Computed values

vdW-DF-cx gives MgSF (#12) a lowest optical phonon at the zone centre (negative if imaginary) of 109.8 cm⁻¹.
r2SCAN predicts that Nb6FeSn (Pm-3) has a states at the Fermi level per eV per atom of its element (Nb 4d) of 1.03, a states at the Fermi level per eV per atom of its element (Fe 3d) of 0.53, a states at the Fermi level per eV per atom of its element (Sn 5s) of 0.033 and a states at the Fermi level per eV per atom of its element (Sn 5p) of 0.22.